First-principles data

According to BEEF-vdW, NiAs-type PtSn (P6_3/mmc, #194) has a unit cell volume (Z = 2) of 85.41 Å³.
At the DFT-PBEsol level, Ag2CaI4 (C2/m, #12) shows a unit cell volume of 498.7 Å³, a number of atoms in the cell of 14 and a volume per atom of 35.62 Å³.
At the DFT-r2SCAN level, W2NiP3 (C2/m, #12) shows a unit cell volume of 336.0 Å³, a number of atoms in the cell of 24 and a volume per atom of 14.00 Å³.
According to PET-MAD-S 1.6 (machine-learned potential), Hf2In2N (R-3m) has a unit cell volume (hexagonal axes) of 279.5 Å³, a number of formula units Z of 3 and a volume per atom of 18.63 Å³.
At the r2SCAN+rVV10 level, BiCdO2Br (Cmcm, #63) shows a unit cell volume of 378.0 Å³ and a number of atoms in the cell of 20.
At the DFT-r2SCAN level, WNi4 (C2/m, #12) shows a unit cell volume of 119.4 Å³ and a number of atoms in the cell of 10.
At the DFT-PBEsol level, Ir2TlAs2 (I4/mmm, #139) shows a unit cell volume (Z = 2) of 207.4 Å³.
At the DFT-r2SCAN level, Ru2GaGe (Fm-3m) shows a unit cell volume (Z = 4) of 215.8 Å³.
According to r2SCAN+U+rVV10, TiCF7 (P21) has a unit cell volume (Z = 8) of 860.4 Å³.
According to GFN1-xTB (tight binding), SnSiGe2 (R3m, #160) has a unit cell volume (hexagonal axes) of 304.2 Å³, a number of formula units Z of 3 and a volume per atom of 25.35 Å³.
At the DFT-PBE level, Cd3ZnS2Se2 (Pm) shows a unit cell volume of 210.3 Å³, a number of formula units Z of 1 and a volume per atom of 26.29 Å³.
According to PET-OMat-S (machine-learned potential), manganese aluminum (Pm-3m, #221) has a unit cell volume of 25.32 Å³ and a number of atoms in the cell of 2.
At the DFT-PBEsol level, VCr (Pm-3m) shows a unit cell volume of 23.80 Å³ and a number of formula units Z of 1.
According to DFT-r2SCAN, Ni2GeSi3 (P4/nmm, #129) has a unit cell volume of 163.1 Å³ and a number of formula units Z of 2.
At the PET-OMat-S (machine-learned potential) level, In2Al3As4Sb (R3m, #160) shows a unit cell volume (hexagonal axes) of 815.3 Å³ and a number of formula units Z of 3.
At the EAM (force field) level, CoCu (P-6m2) shows a unit cell volume of 22.98 Å³, a number of formula units Z of 1 and a volume per atom of 11.49 Å³.
According to DFT-PBEsol, FePt3Co12 (P4/mmm, #123) has a unit cell volume of 182.9 Å³, a number of formula units Z of 1 and a volume per atom of 11.43 Å³.
According to DFT-PBE, K2ClBr (R-3m, #166) has a unit cell volume (hexagonal axes) of 424.1 Å³, a number of atoms in the cell of 12 and a volume per atom of 35.34 Å³.
According to DFT-r2SCAN, δ-tantalum mononitride (Fm-3m, #225) has a unit cell volume of 85.45 Å³, a number of formula units Z of 4 and a volume per atom of 10.68 Å³.
According to DFT-PBE, niobium metal (Fm-3m, #225) has a unit cell volume (4 atoms) of 75.78 Å³.
At the r2SCAN+rVV10 level, Zn2SnGeN4 (Pmn2_1, #31) shows a unit cell volume of 196.5 Å³ and a number of formula units Z of 2.
At the rSCAN level, CuZr (Pm-3m) shows a unit cell volume of 34.38 Å³ and a number of formula units Z of 1.
At the DFT-r2SCAN level, Be3Zn5S5Se3 (P3m1) shows a unit cell volume (Z = 1) of 300.9 Å³.
According to DFT-r2SCAN, Ta3Ni3BP2 (P-6, #174) has a unit cell volume (9 atoms) of 110.1 Å³ and a volume per atom of 12.23 Å³.
At the rev-vdW-DF2 level, ZrOHBr (R3m, #160) shows a unit cell volume (hexagonal axes, Z = 3) of 176.4 Å³.
According to r2SCAN+rVV10, PdGaF7 (C222_1, #20) has a unit cell volume of 401.8 Å³ and a number of atoms in the cell of 36.
According to r2SCAN+rVV10, RbTbTe4 (P4/nbm) has a unit cell volume of 420.7 Å³, a number of formula units Z of 2 and a volume per atom of 35.06 Å³.
At the DFT (LDA) level, KYS2 (R-3m) shows a unit cell volume (hexagonal axes) of 288.8 Å³ and a number of formula units Z of 3.
According to DFT (LDA), MgScYAl (F-43m, #216) has a unit cell volume of 342.1 Å³ and a number of atoms in the cell of 16.
At the DFT-r2SCAN level, BaNiIn2 (Cmcm, #63) shows a unit cell volume of 429.3 Å³, a number of formula units Z of 4 and a volume per atom of 26.83 Å³.
According to PBE+D3, C15 NbCr2 (Fd-3m, #227) has a unit cell volume (24 atoms) of 325.2 Å³ and a volume per atom of 13.55 Å³.
According to DFT-r2SCAN, MgHf2Zn2 (P4/mbm, #127) has a unit cell volume (10 atoms) of 185.2 Å³.